## AlFeO₃ in R3̄, No. 148
PBE+U results
magnetic moment per formula unit: 0.00 μB

## AgF₄H₃ in R3̄, No. 148
r2SCAN+D4 results
magnetic moment per formula unit: 0.00 μB

## rutile chromium dioxide in P4₂/mnm, No. 136
r2SCAN+U results
magnetic moment per formula unit: 2.00 μB

## La₃Si in Cmcm, No. 63
r2SCAN results
magnetic moment per formula unit: 0.00 μB

## SiW in Pnma, No. 62
r2SCAN results
magnetic moment per formula unit: 0.00 μB

## LaLi₂O₇V₂ in I4/mmm, No. 139
r2SCAN results
remark: another spin order may be lower
magnetic moment per formula unit: 1.00 μB

## As₂Ca₂I₂MgZn in P3m1, No. 156
HSE06 results
magnetic moment per formula unit: 0.00 μB

## tetragonal strontium hafnate in I4/mcm, No. 140
r2SCAN results
magnetic moment per formula unit: 0.00 μB

## CaFe₂Mn₂O₈ in C2/m, No. 12
r2SCAN results
magnetic moment per formula unit: 0.00 μB

## BaFe₃Sn₆ in Cmcm, No. 63
r2SCAN results
magnetic moment per formula unit: 0.00 μB

## nevskite (BiSe) in P-3m1
r2SCAN+rVV10 results
magnetic moment per formula unit: 0.00 μB

## Al₂C₂Mg in P6₃/mmc, No. 194
r2SCAN results
magnetic moment per formula unit: 0.00 μB